First-principles data

| compound | symmetry | theory | result |
|---|---|---|---|
| CrZrCN | No. 8 | PBE | total spin moment per formula unit 0.00 μB |
| Ni₃ZnSi₂ | No. 1 | r2SCAN | magnetic moment per formula unit 0.00 μB |